Computed values

ordered Hg₀.₅Cd₀.₅Te (Pmc2₁, orthorhombic)
functional: r²SCAN+rVV10
density: 6.80 g/cc
decomposition energy ΔE_d (compound minus competing phases): 10 meV atom⁻¹
atomisation energy per atom: 2.10 eV per atom

AsSeI (P21/c)
functional: r²SCAN+D4
density: 5.03 g/cc
decomposition energy ΔE_d (compound minus competing phases): -17 meV atom⁻¹

CdLiPSe₄ (I-4, tetragonal)
functional: r²SCAN
density: 4.06 g/cc
decomposition energy ΔE_d (compound minus competing phases): 32 meV atom⁻¹
atomisation energy per atom: 2.90 eV per atom

Sc₃Li₃Te₂O₁₂ (R3, rhombohedral)
functional: r²SCAN+rVV10
density: 4.62 g/cc
decomposition energy ΔE_d (compound minus competing phases): 35 meV atom⁻¹
atomisation energy per atom: 5.34 eV per atom

Cd₃Li₂ (P4/mbm, tetragonal)
functional: r²SCAN
density: 6.06 g/cc
decomposition energy ΔE_d (compound minus competing phases): 66 meV atom⁻¹
atomisation energy per atom: 1.45 eV per atom
N(E_F): 0.26 per eV per atom

LiFeSi (P21/m)
functional: r²SCAN
density: 3.71 g/cc
decomposition energy ΔE_d (compound minus competing phases): 129 meV atom⁻¹
atomisation energy per atom: 3.77 eV per atom
N(E_F): 0.43 per eV per atom

CsCoRuAs2 (I-4m2)
functional: r²SCAN
density: 6.35 g/cc
decomposition energy ΔE_d (compound minus competing phases): -30 meV atom⁻¹
atomisation energy per atom: 3.95 eV per atom
N(E_F): 0.16 per eV per atom

La5Rh3Sb2 (I213), no spin
functional: r²SCAN
density: 7.89 g/cc
atomisation energy per atom: 5.05 eV per atom
N(E_F): 0.49 per eV per atom